We ran HSE06 hybrid DFT on a defect pair of N at the O position and Al at the Hf position in monoclinic hafnia and found that its metastable ε(−/2−) − E_v is 2.32 eV and its metastable E_c − ε(−/2−) is 3.37 eV.